DFT-r2SCAN gives Ni3B (space group Pnma, no. 62) a superconducting temperature at other mu star (0.10) of 0.00 K and a superconducting temperature at other mu star (0.16) of 0.00 K.

DFT-r2SCAN predicts that In2PtSr (space group Cmcm, no. 63) has a superconducting temperature at other mu star (0.10) of 0.10 K and a superconducting temperature at other mu star (0.16) of 0.00 K.